DFT results

| Compound | Space group | Case | Method | Density of states effective mass for electrons m_de with the HSE06 hybrid functional [m_0] |
|---|---|---|---|---|
| Sn₂Sr₅As₆ | Pbam, #55 | carriers: electrons | HSE06 with spin-orbit coupling where it matters, at 300 K | 0.16 |
| β-In2Se3 | R-3m | - | HSE06 with spin-orbit coupling where it matters, at 300 K | 0.50 |
| BeZnO₂ | I-42d, #122 | - | HSE06 with spin-orbit coupling where it matters, at 300 K | 0.39 |